Calculated properties

Formula; Symmetry; Functional; Result
In7Si; Im-3m; r2SCAN meta-GGA; "unit cell volume (16 atoms) 403.2 Å³; volume per atom 25.20 Å³"
rock-salt SrTe; No. 225; PET-OMat-S (machine-learned potential); unit cell volume (Z = 4) 304.3 Å³
Li2TaNbO6; No. 12; MACE-MPA-0 (machine-learned potential); "unit cell volume 504.2 Å³; number of formula units Z 4"
Bi3AsTe6; No. 8; r2SCAN+D4; unit cell volume (20 atoms) 677.0 Å³